formula	space group	theory	energy above hull [meV/atom]	cohesive energy [eV/atom]	density [g/cm³]
C6H5AgN2O2S	P21/c	r2SCAN+rVV10	277	4.85	2.66